First-principles data

formula  space group  system  functional  result  expt.
Ba2NF  P-3m1, no. 164  temperature: 300  self-consistent phonons (a learned potential corrected by PBEsol, on DFT's structure as the potential relaxed it when warm)  lowest static frequency in the superlattice at 300 K by SCPH in a potential corrected to PBEsol 25 cm⁻¹; static frequency of the softest mode that doubles the cell at 300 K by SCPH in a potential corrected to PBEsol 25 cm⁻¹; static frequency of the lowest optical mode at Γ at 300 K by SCPH in a potential corrected to PBEsol 74 cm⁻¹; anharmonicity σ at 300 K by SCPH as relaxed by a learned potential corrected to PBEsol 0.32; volume at 300 K by SCPH in a potential corrected to PBEsol 21.97 Å³ per atom; vibrational free energy at 300 K by SCPH in a potential corrected to PBEsol -32.0 meV per atom  -
Ta3C2  R-3m  -  r²SCAN+rVV10  density 14.90 g/cm³; energy above competing phases 3 meV/atom; cohesive energy 8.82 eV/atom; states at Fermi level 0.24 per eV per atom  -
Mn4F11  P1, no. 1  -  r²SCAN+U  volume 12.7 Å³/atom  -
MgZrN2  I4_1/amd, no. 141  -  r2SCAN  bulk modulus 198 GPa  -
Ta2CrB2  P4/mbm, no. 127  -  PBEsol, at 300 K with vibrations  volume at 300 K with vibrations by PBEsol 11.21 Å³ per atom  -
normal spinel magnesium orthostannate  Fd-3m, no. 227  -  MACE-MPA-0 (machine-learned potential)  formation energy -2.38 eV/atom  -
antifluorite sodium selenide  -  +2% biaxial strain in the (001) plane  HSE06@PBE  calculated band gap 2.81 eV  -
NaPd3Te2  P6/mmm, no. 191  -  r²SCAN+rVV10  highest vibration at Γ, without the longitudinal shift 168 cm⁻¹; lowest optical vibration -35 cm⁻¹  -
TbMnWO6  P1, no. 1  -  r²SCAN+U  formation energy -2.70 eV/atom  -
Zn2SSe  P3m1, no. 156  -  HSE06  calculated band gap 2.71 eV  -
NiBe (nickel beryllide)  Pm-3m, no. 221  -  PBE  formation energy -0.47 eV/atom  -
rock-salt HfC  Fm-3m  -  LDA  density of states within about 0.4 eV of the Fermi level 0.145 states/eV per atom  -
PbAs2O6  P6_3/mcm, no. 193  -  r2SCAN  density 6.58 g/cm³; cohesive energy 4.24 eV/atom  PbAs2O6 (P-31m): density = 6.42 g/cm³ (288 K)
U2N2ICl  P4mm, no. 99  face: (0 0 1)  r²SCAN+rVV10  mean surface energy of the equilibrium shape 0.64 J/m²; share of the equilibrium shape on its main form of face 46 %; flatness of the equilibrium shape 3.18; elongation of the equilibrium shape 1; formation energy of a 5 nm particle -1.704 eV per atom; share of the equilibrium shape on {001} 46 %  -
CsAgO  I4/mmm  -  r²SCAN+rVV10  bulk modulus 27 GPa  -
BaPbP  P4/nmm, no. 129  -  r2SCAN  volume 33.9 Å³/atom  -